{"compound": "monoclinic ordered YAgTe₀.₅Se₁.₅", "space_group": "#8", "system": "electrons", "method": "HSE06+SOC", "peak τ-scaled power factor σS²/τ at 300 K under the constraint abs(S) ≥ 100 μV K⁻¹ [×10¹⁰ W/(m K² s)]": 3.9, "peak τ-scaled power factor σS²/τ at 600 K under the constraint abs(S) ≥ 100 μV K⁻¹ [×10¹⁰ W/(m K² s)]": 14}